- Cd2ZnTe3 (space group Cc): AMSET without the carriers' screening of phonons (r2SCAN's bands fitted to HSE06's, with spin-orbit coupling) μh (AMSET, 600 K) 28 cm2/V·s, (S²σ)_max for hole doping (AMSET, T = 600 K) 12.5 μW/(cm K²), AMSET thermopower at 600 K for 10¹⁹ cm⁻³ hole doping 370 μV/K, maximum p-type thermoelectric figure of merit at 600 K (assumed κL) 0.51, hole drift mobility along the second-best axis at T = 600 K from AMSET 28 cm2/V·s, polar optical phonon scattering rate of holes in the pure crystal at 600 K 107.9 per ps
- MgCd7O8 (space group P3m1): AMSET without the carriers' screening of phonons (r2SCAN's bands fitted to HSE06's, with spin-orbit coupling) μh (AMSET, 600 K) 3 cm2/V·s, (S²σ)_max for hole doping (AMSET, T = 600 K) 6.2 μW/(cm K²), AMSET thermopower at 600 K for 10¹⁹ cm⁻³ hole doping 514 μV/K, maximum p-type thermoelectric figure of merit at 600 K (assumed κL) 0.30, hole drift mobility along the second-best axis at T = 600 K from AMSET 3 cm2/V·s, polar optical phonon scattering rate of holes in the pure crystal at 600 K 245.8 per ps